Simulation summary

PBEsol run on La2 Ni1 Sn1 [#160] finished: lowest Γ-point phonon frequency excluding acoustic modes (imaginary reported as negative) = 74.18 cm⁻¹
HSE06 run on La1 P1 Pd1 [#109] finished: lowest Γ-point phonon frequency excluding acoustic modes (imaginary reported as negative) = 68.24 cm⁻¹
LDA run on Ba3 S1 Te2 [#164] finished: lowest Γ-point phonon frequency excluding acoustic modes (imaginary reported as negative) = 59.04 cm⁻¹
r2SCAN run on Ag1 In1 Pt2 [#123] finished: lowest Γ-point phonon frequency excluding acoustic modes (imaginary reported as negative) = 89.06 cm⁻¹
HSE06 run on L12 AuNi3 finished: lowest Γ-point phonon frequency excluding acoustic modes (imaginary reported as negative) = 142.9 cm⁻¹
PBEsol run on Co1 Cu4 Fe1 Ta2 [#65] finished: lowest Γ-point phonon frequency excluding acoustic modes (imaginary reported as negative) = 29.75 cm⁻¹
r2SCAN run on In2GaAlSb4 [P3m1] finished: lowest Γ-point phonon frequency excluding acoustic modes (imaginary reported as negative) = 30.52 cm⁻¹
PET-OMAD-S (machine-learned potential) run on K2NaInI4 [P2/m] finished: lowest Γ-point phonon frequency excluding acoustic modes (imaginary reported as negative) = 22.19 cm⁻¹